Li2Mg2Mo3O8 in Cm by GGA-PBEsol → conventional cell volume 290.4 Å³, number of formula units Z 2, volume per atom 9.680 Å³